Crystal, Symmetry, Method, Cell volume V [Å³], Number of formula units Z
AlCr4B4, #71, r2SCAN meta-GGA, 159.1, 2
C16H36N4NiO4P2S4, #2, r2SCAN+rVV10, 655.9, 1